Ga₄LuNi [Cmcm] by DFT-r2SCAN → bare Drude plasma energy 4.90 eV, lowest bare plasma energy over all polarisations 3.66 eV, lowest plasmon energy 14.84 eV, plasmonic figure of merit −ε′/ε″ at 633 nm 0.10, total solar absorptance of an opaque surface 35 %, fraction of daylight transmitted by a 10-nm-thick film 15 %
Pd₂Si₂Sr [I4/mmm] by DFT-r2SCAN → bare Drude plasma energy 5.40 eV, lowest bare plasma energy over all polarisations 5.30 eV, lowest plasmon energy 14.33 eV, plasmonic figure of merit −ε′/ε″ at 633 nm 1.0, total solar absorptance of an opaque surface 36 %, fraction of daylight transmitted by a 10-nm-thick film 51 %
LaRuCu [Imma] by DFT-r2SCAN → bare Drude plasma energy 3.92 eV, lowest bare plasma energy over all polarisations 2.91 eV, lowest plasmon energy 10.64 eV, plasmonic figure of merit −ε′/ε″ at 633 nm 0.04, total solar absorptance of an opaque surface 39 %, fraction of daylight transmitted by a 10-nm-thick film 17 %
Ag₃Au₈In₂ [Cmmm] by DFT-r2SCAN → bare Drude plasma energy 6.28 eV, lowest bare plasma energy over all polarisations 6.01 eV, plasmonic figure of merit −ε′/ε″ at 633 nm 1.5, total solar absorptance of an opaque surface 22 %, fraction of daylight transmitted by a 10-nm-thick film 35 %, spectral extent of optical hyperbolicity 0.00 eV
AuCo₂Sc₅ [I4/mcm] by DFT-r2SCAN → bare Drude plasma energy 1.76 eV, lowest bare plasma energy over all polarisations 1.56 eV, lowest plasmon energy 12.67 eV, plasmonic figure of merit −ε′/ε″ at 633 nm 0.16, total solar absorptance of an opaque surface 40 %, fraction of daylight transmitted by a 10-nm-thick film 25 %
As₃Rh₆SbSr [P-6m2] by DFT-r2SCAN → bare Drude plasma energy 2.81 eV, lowest bare plasma energy over all polarisations 2.75 eV, lowest plasmon energy 17.86 eV, total solar absorptance of an opaque surface 46 %, fraction of daylight transmitted by a 10-nm-thick film 20 %, spectral extent of optical hyperbolicity 0.00 eV
Al₅Rh₄Zn [P4/mmm] by DFT-r2SCAN → bare Drude plasma energy 4.37 eV, lowest bare plasma energy over all polarisations 4.31 eV, lowest plasmon energy 19.41 eV, plasmonic figure of merit −ε′/ε″ at 633 nm 0.16, total solar absorptance of an opaque surface 41 %, fraction of daylight transmitted by a 10-nm-thick film 27 %
Al₄MgY₅ [P4/mmm] by DFT-r2SCAN → bare Drude plasma energy 2.95 eV, lowest bare plasma energy over all polarisations 2.15 eV, lowest plasmon energy 13.17 eV, plasmonic figure of merit −ε′/ε″ at 633 nm 0.11, total solar absorptance of an opaque surface 42 %, fraction of daylight transmitted by a 10-nm-thick film 18 %